Simulation summary

At the r²SCAN level, TaV5 (space group P-3m1) shows a volume of the conventional unit cell of 84.89 Å³ and a number of atoms in the cell of 6.
At the PBE+U level, MgMn$_3$O$_7$ (space group R$\bar{3}$, #148) shows a volume of the conventional unit cell (hexagonal axes, 66 atoms) of 749.8 Å³.
According to LDA, Bi$_7$O$_5$F$_{11}$ (space group C2, #5) has a volume of the conventional unit cell (Z = 2) of 649.1 Å³.
According to HSE06, Ag$_2$HgSiSeS$_3$ (space group Cm, #8) has a volume of the conventional unit cell (16 atoms) of 374.2 Å³.
At the r²SCAN level, Mg$_2$Hg$_2$SeTe$_3$ (space group P3m1, #156) shows a volume of the conventional unit cell of 265.3 Å³ and a number of formula units Z of 1.
According to GGA-PBEsol, InAlN$_2$ (space group Cm, #8) has a volume of the conventional unit cell of 307.9 Å³ and a number of formula units Z of 6.
According to r²SCAN, EuCuAs (space group P6$_3$/mmc, #194) has a volume of the conventional unit cell of 126.2 Å³, a number of formula units Z of 2 and a volume per atom of 21.03 Å³.
At the GGA-PBE level, Ti$_2$Ag (space group I4/mmm, #139) shows a volume of the conventional unit cell (Z = 2) of 104.5 Å³.
According to rVV10, H$_4$FePtO$_4$ (space group P2/m, #10) has a volume of the conventional unit cell (10 atoms) of 90.74 Å³ and a volume per atom of 9.074 Å³.
At the MACE-MPA-0 (machine-learned potential) level, vanadium mononitride (space group P$\bar{6}$2m, #189) shows a volume of the conventional unit cell of 55.60 Å³ and a number of formula units Z of 3.
According to r²SCAN, LiAg$_2$ZnCl$_6$ (space group P1, #1) has a volume of the conventional unit cell of 228.0 Å³ and a number of atoms in the cell of 10.
According to MACE-MPA-0 (machine-learned potential), SnSi$_3$S$_8$ (space group C2, #5) has a volume of the conventional unit cell of 595.7 Å³ and a number of formula units Z of 2.
At the GGA-PBE level, tungsten trisulphide (space group P4/ncc, #130) shows a volume of the conventional unit cell of 444.6 Å³ and a number of atoms in the cell of 16.
At the r2SCANh level, Cu2CoSiO5 (space group C2/m) shows a volume of the conventional unit cell of 407.5 Å³ and a number of formula units Z of 4.
At the HSE06 level, Ti$_3$Ir$_2$NiAl$_3$ (space group P$\bar{6}$2m, #189) shows a volume of the conventional unit cell of 131.3 Å³ and a number of formula units Z of 1.
According to HSE06, LiTl$_2$AlF$_6$ (space group Fm$\bar{3}$m, #225) has a volume of the conventional unit cell (40 atoms) of 558.5 Å³.
At the r2SCAN+D3(BJ) level, HgMg$_5$S$_3$Se$_3$ (space group P3m1, #156) shows a volume of the conventional unit cell (Z = 1) of 294.4 Å³ and a volume per atom of 24.53 Å³.
According to GGA-PBE, aluminium tantalate (space group P$\bar{4}$m2, #115) has a volume of the conventional unit cell of 60.25 Å³ and a number of formula units Z of 1.
According to GGA-PBE, NbN (space group Fm-3m) has a volume of the conventional unit cell (Z = 4) of 86.26 Å³.
According to r²SCAN, Sn$_2$Si$_3$C$_4$Ge (space group Imm2, #44) has a volume of the conventional unit cell of 284.4 Å³ and a number of formula units Z of 2.
According to r2SCAN+D4, Al(SeH)Se (space group Pm, #6) has a volume of the conventional unit cell of 177.8 Å³ and a number of formula units Z of 2.
At the LDA level, Ge$_2$InGaTe$_5$ (space group P3m1, #156) shows a volume of the conventional unit cell (Z = 1) of 238.4 Å³ and a volume per atom of 26.49 Å³.
According to GGA-PBEsol, tetragonal thallium monosulfide (space group I4/mcm, #140) has a volume of the conventional unit cell of 405.0 Å³ and a number of formula units Z of 8.
According to GGA-PBEsol, Al$_4$BNP$_4$ (space group R3m, #160) has a volume of the conventional unit cell (hexagonal axes) of 493.2 Å³, a number of atoms in the cell of 30 and a volume per atom of 16.44 Å³.
According to r²SCAN, Sc$_3$GeS$_2$ (space group Immm, #71) has a volume of the conventional unit cell (Z = 2) of 226.7 Å³ and a volume per atom of 18.89 Å³.
According to r2SCAN+rVV10, ZnBeSe$_2$ (space group I$\bar{4}$2d, #122) has a volume of the conventional unit cell (16 atoms) of 313.8 Å³ and a volume per atom of 19.61 Å³.
At the SevenNet-l3i5 (machine-learned potential) level, HfZrSn2As2 (space group P4mm) shows a volume of the conventional unit cell of 126.4 Å³ and a number of formula units Z of 1.
At the HSE06 level, CdMg$_5$S$_5$Se (space group P3m1, #156) shows a volume of the conventional unit cell (12 atoms) of 284.3 Å³.
At the r²SCAN level, cubic perovskite SrFeO3 (space group Pm-3m) shows a volume of the conventional unit cell (5 atoms) of 56.05 Å³.
According to r²SCAN, Hf$_2$FeCo$_4$Ni$_2$ (space group C2, #5) has a volume of the conventional unit cell of 230.4 Å³ and a number of formula units Z of 2.
At the PET-OMat-S (machine-learned potential) level, Cs2ScI5 (space group P4/mmm) shows a volume of the conventional unit cell (8 atoms) of 421.8 Å³.
At the GGA-PBEsol level, nickel monosilicide (space group P4/mmm, #123) shows a volume of the conventional unit cell (2 atoms) of 21.98 Å³ and a volume per atom of 10.99 Å³.